Calculated properties

SnC7 (P-43m, No. 215); r²SCAN+rVV10 (remark: doubtful: it includes the strain energy of another functional's geometry); ΔHf 1.34 eV atom⁻¹